DFT results

* monoclinic Ag3GeSe2S2 (C2): r²SCAN u_rms(Ag) along a at 298 K 0.182 Å, √⟨u_b²⟩ of Ag at 298 K 0.190 Å, r.m.s. amplitude of thermal vibration of Ag along the c-axis at T = 298 K 0.186 Å, u_rms(Ge) along a at 298 K 0.127 Å, √⟨u_b²⟩ of Ge at 298 K 0.128 Å, r.m.s. amplitude of thermal vibration of Ge along the c-axis at T = 298 K 0.126 Å
* orthorhombic Nb4SiTe4 (Pbam): r²SCAN+rVV10 u_rms(Te) along a at 298 K 0.102 Å, √⟨u_b²⟩ of Te at 298 K 0.102 Å, r.m.s. amplitude of thermal vibration of Te along the c-axis at T = 298 K 0.092 Å